First-principles data

* C13SbN2H11Br2 (Cm, No. 8): r2SCAN+rVV10 hole effective mass along [010] 5.9 m₀, hole eff. mass (8° from [101]) 6.2 m₀, hole eff. mass (11° from [10−1]) 12 m₀
* AcMgIO6 (P312, No. 149): r2SCAN mh* (ab plane) 5.2 m₀, mh* along c 4.4 m₀
* Cu3InTiS4 (P21/m, No. 11): r2SCAN hole effective mass along [010] 0.67 m₀, mh* (∥ a) 1.3 m₀, mh* (⊥ ab plane) 15 m₀
* RbAcPtO3 (C2/m, No. 12): r2SCAN hole effective mass along [010] 0.95 m₀, mh* along c 15 m₀
* RbHP2O6 (C2/c, No. 15): r2SCAN hole mass 11° off the bc-plane normal 3.7 m₀, mh at 11° to [001] 40 m₀
* Sr5SnSe6 (C2/m): r2SCAN+rVV10 hole eff. mass (2° from [101]) 1.7 m₀, hole eff. mass (2° from [10−1]) 3.3 m₀, hole effective mass along [010] 4.9 m₀
* Cs4Mn3F10 (I4/mmm, No. 139): r2SCAN+U mh* (ab plane) 30 m₀
* SrHAsO4 (P2/c, No. 13): r2SCAN hole eff. mass (4° from [10−1]) 1.9 m₀, hole eff. mass (7° from [101]) 13 m₀, hole effective mass along [010] 14 m₀
* Cu3In3O8 (P21/c, No. 14): r2SCAN hole effective mass along [010] 4.1 m₀, mh at 6° to [001] 6.4 m₀, hole mass 6° off the bc-plane normal 17 m₀
* CePaAsN2 (I4mm, No. 107): r2SCAN mh* (ab plane) 0.48 m₀, mh* along c 1.8 m₀
* BaSr3Sb2O (I4mm, No. 107): r2SCAN+rVV10 mh* (ab plane) 0.25 m₀, mh* along c 9.7 m₀
* Mo3SeCl7 (P3m1, No. 156): r2SCAN+U+rVV10 mh* (ab plane) 14 m₀, mh* along c 7.0 m₀
* Ca2NiTa2O8 (C2/c, No. 15): r2SCAN+U mh* (15° from c*) 2.3 m₀, hole mass 15° off the a-axis 6.3 m₀, hole effective mass along [010] 17 m₀
* KCaCd2F8 (Pmmm, No. 47): r2SCAN hole effective mass along [010] 2.9 m₀, mh* (∥ a) 4.2 m₀
* MgGaAlO4 (P4122, No. 91): r2SCAN mh* (ab plane) 1.9 m₀, mh* along c 15 m₀
* Sr2AcPaN4 (P2/m, No. 10): r2SCAN hole eff. mass (10° from [10−1]) 0.41 m₀, hole eff. mass (11° from [101]) 3.0 m₀, hole effective mass along [010] 3.8 m₀
* RuMo2Te4 (P-1, No. 2): r2SCAN+rVV10 mh* (27° from b) 0.24 m₀, hole eff. mass (23° from [01−1]) 0.40 m₀, hole mass 17° off the bc-plane normal 2.2 m₀
* Cu2SiO3 (Cmc21, No. 36): r2SCAN mh* along c 1.0 m₀, hole effective mass along [010] 4.1 m₀, mh* (∥ a) 4.1 m₀
* ThBrCl3 (Cmcm, No. 63): r2SCAN+rVV10 mh* along c 2.5 m₀, hole effective mass along [010] 6.4 m₀, mh* (∥ a) 14 m₀
* Rb3Sc2PuSe6 (C2/m): r2SCAN+rVV10 hole effective mass along [010] 7.0 m₀, mh* (∥ a) 14 m₀
* ZnGaON (Pmc21): r2SCAN mh* (∥ a) 0.39 m₀, mh* along c 2.8 m₀, hole effective mass along [010] 26 m₀
* Cr(NH3)F3 (Aem2, No. 39): r2SCAN+U+rVV10 mh* along c 5.7 m₀, hole effective mass along [010] 9.9 m₀, mh* (∥ a) 23 m₀
* C16H17ClO4 (P-1, No. 2): r2SCAN+rVV10 hole eff. mass (14° from [01−1]) 9.8 m₀, hole eff. mass (16° from [011]) 19 m₀
* Cr3SCl7 (P3m1, No. 156): r2SCAN+U+rVV10 mh* (ab plane) 6.9 m₀, mh* along c 20 m₀
* C18H24Cl2N4O2 (P-1, No. 2): r2SCAN+rVV10 hole mass 9° off the a-axis 3.4 m₀, mh at 4° to [001] 15 m₀
* NaLiPu2S4 (Cmcm): r2SCAN mh* (∥ a) 7.1 m₀
* LiClO4·3H2O (P63mc): r2SCAN+rVV10 mh* (ab plane) 31 m₀, mh* along c 7.0 m₀
* Tl2SrFeBr6 (P-1, No. 2): r2SCAN+U+rVV10 mh at 3° to [001] 2.6 m₀, hole mass 24° off the bc-plane normal 30 m₀
* SrSn2F6 (C2/c, No. 15): r2SCAN hole effective mass along [010] 1.7 m₀, mh* (21° from c*) 2.5 m₀, hole eff. mass (4° from [10−1]) 6.0 m₀
* ScAlCr2S6 (R3, No. 146): r2SCAN mh* (ab plane) 3.0 m₀, mh* along c 0.82 m₀
* C10H19Br2N3 (P21, No. 4): r2SCAN+rVV10 hole effective mass along [010] 11 m₀, mh at 2° to [001] 26 m₀
* CsPb2TiCl8 (P-1, No. 2): r2SCAN+U+rVV10 hole mass 8° off the bc-plane normal 4.1 m₀, mh* (9° from b) 8.9 m₀, mh* (5° from c*) 23 m₀